DFT results

## BaSO4 (Pnma)
HSE06 results
calculated minimum direct band gap: 8.30 eV

## stannite-type CZSiS, point defect Al_Si
r2SCAN with HSE06 band edges results
acceptor ionization energy (0/−1): 0.15 eV
(0/−1) acceptor level below the conduction band: 2.39 eV

## pseudowollastonite-type strontium metagermanate, point defect V_O^{×}, site 8f at 0.05 0.06 0.9, O-rich
r2SCAN results
E_f: 3.40 eV

## C4H3CuI2N2 (P21/c)
r2SCAN+rVV10 results
copper electric field gradient (V_zz): -7.26 ×10²¹ V/m²
quadrupole asymmetry parameter for copper: 0.61
Cu quadrupolar coupling constant C_Q (absolute value): 38.6 MHz
highest ν_NQR(Cu): 20.5 MHz

## BaCu4As2 (R-3m), -1.6% biaxial strain in the (0001) plane
PBEsol results
density of states within about 0.2 eV of the Fermi energy: 0.327 states/eV per atom
elastic strain energy: 5.941 meV/atom
mean in-plane normal stress in the tension-positive convention: -3.314 GPa

## NaO8 (F222)
HSE06 results
remark: doubtful: it relaxed to a cell whose proportions differ from the given one's by over 8%
density of states within about 0.2 eV of the Fermi energy: 0.261 states/eV per atom

## In2Al2P3As (P-4m2)
LDA results
lowest zone-centre optic mode frequency (negative when imaginary): 50.52 1/cm

## Pd3AuB (C2/m)
r2SCAN results
N(E_F) including spin-orbit coupling: 0.32 per eV per atom

## InIrSe3 (C2/m)
r2SCAN shifted to the HSE06 gap results
calculated onset–gap separation (E_onset − E_gap): 0.64 eV
photon energy hν at the 10 per micron onset of direct absorption: 1.96 eV
linear absorption coefficient (direct transitions, 589 nm): 21 per μm
ideal solar cell efficiency for a 0.5 μm thick absorber with direct absorption only: 15.9 %

## BaLa4Cu4FeO13 (P4/m), at 300 K
r2SCAN+U results
median MFP of heat-carrying phonons: 13 nm
κ-weighted median phonon speed: 2.8 km/s
median lifetime of heat-carrying phonons: 5.3 ps

## TbGa3 (P6_3/mmc)
r2SCAN results
superconducting critical temperature T_c at μ* = 0.10 without 4f magnetic moments: 0.24 K
superconducting critical temperature T_c at μ* = 0.16 without 4f magnetic moments: 0.00 K

## Cr3FeP4 (Pm)
r2SCAN results
incompressibility: 113 GPa